Calculated properties

| formula | symmetry | functional | result |
|---|---|---|---|
| Ag₃YP₂S₈ | C2/c, #15 | r2SCAN | root mean square displacement (RMSD) of Ag along the crystallographic a axis at 298 K 0.154 Å; rms vibrational amplitude of Ag in the b direction at 298 K 0.176 Å; 298 K rms displacement ⟨u_c²⟩^(1/2) of silver atoms 0.156 Å; root mean square displacement (RMSD) of Y along the crystallographic a axis at 298 K 0.118 Å; rms vibrational amplitude of Y in the b direction at 298 K 0.112 Å; 298 K rms displacement ⟨u_c²⟩^(1/2) of yttrium atoms 0.113 Å |
| PdGeO4 | C2/m | r2SCAN+rVV10 | root mean square displacement (RMSD) of O along the crystallographic a axis at 298 K 0.089 Å; rms vibrational amplitude of O in the b direction at 298 K 0.067 Å; 298 K rms displacement ⟨u_c²⟩^(1/2) of oxygen atoms 0.067 Å |